Calculated properties

ZrCrAl (space group No. 74)
functional: DFT (r2SCAN)
mean sphere-integrated spin moment per Cr atom: 3.05 μB

Zr$_{5}$VSb$_{2}$ (space group No. 140)
functional: DFT (r2SCAN)
remark: With all its spins parallel, the crystal lies 8.3 meV per spin above this order in r2SCAN, which is far less than in the model. So its spins don't follow the model, and none of these values can be relied on
mean sphere-integrated spin moment per V atom: 1.04 μB